| formula | symmetry | system | functional | remark | result |
|---|---|---|---|---|---|
| Nb11W5 | Pm-3m | - | DFT-r2SCAN | - | states at the Fermi level per eV per atom of its element (Nb 4d) 0.89; states at the Fermi level per eV per atom of its element (W 5d) 0.79 |
| Ca3Ag3Zn | C2/m | - | DFT-r2SCAN | - | states at the Fermi level per eV per atom of its element (Ca 3d) 0.47; states at the Fermi level per eV per atom of its element (Ag 4d) 0.026; states at the Fermi level per eV per atom of its element (Zn 3d) 0.005 |
| ScFe2BC | Cmcm | - | DFT-r2SCAN | - | magnetic moment 0.00 μB/atom |
| GdHg2Sn | P4/mmm | - | DFT-r2SCAN | - | magnetic moment 0.00 μB/atom |
| Nb6RuAlC4 | P-6m2 | - | DFT-r2SCAN | - | formation energy -0.59 eV/atom |
| Ga2AlSb3 | P63mc | - | DFT-PBEsol | - | lowest optical phonon at the zone centre (negative if imaginary) 27.44 cm⁻¹; mean lattice thermal conductivity at 300 K 24.49 W/(m K); lattice thermal conductivity across the c axis at 300 K 26.65 W/(m K); lattice thermal conductivity along the c axis at 300 K 20.16 W/(m K); mean lattice thermal conductivity at 300 K with a single isotope of each element 24.95 W/(m K) |
| Pt2Ge3 | Pnma | - | r2SCAN+SOC | The undoped crystal's own electrons and holes change the coefficient by 10 μV/K or more up to 10²¹ per cm³ at 300 K, up to 10²¹ at 600 K and up to 10²¹ at 900 K, and the second set's often at heavier doping and lower temperature too. Those values, of which some even have their sign reversed, hang on the overlap, and on giving electrons and holes the same relaxation time | undoped Seebeck coefficient (300 K) -3 μV/K; undoped Seebeck coefficient (600 K) -5 μV/K; undoped Seebeck coefficient (900 K) -5 μV/K |
| La4FeBi2 | I4/mmm | - | r2SCAN+rVV10 | - | magnetisation 0.011 T; spin polarisation at Fermi level 0.0 % |
| SrFe4O8 | P-1 | - | r2SCAN+U shifted to the HSE06 gap | - | calculated onset above band gap 0.23 eV; onset of direct absorption at 10 per μm 2.98 eV; direct absorption at 589 nm 1.3 per μm; efficiency of an ideal solar cell 0.5 μm thick by direct absorption 21.1 % |
| MoCrAs2 | Pmc21 | - | DFT-r2SCAN | - | magnetisation 0.37 T; spin polarisation at Fermi level 40 % |
| CrAg7 | Fm-3m | - | DFT-r2SCAN | - | plasma frequency 6.61 eV; rms Fermi velocity 10.6 ×10⁵ m/s; resistivity times mean free path 12.8 ×10⁻¹⁶ Ω m²; spin polarisation of current -36 % |
| Ca2ZrO4(010) | Pbam | d_slab = 19.6 Å | DFT-r2SCAN | - | surface electron affinity 1.15 eV |